crystal  space group  theory  interband imaginary permittivity ε″ at 3 eV  interband imaginary permittivity ε″ at 5 eV
cubic Mg4PdAg  F-43m  DFT-r2SCAN  5.8  2.3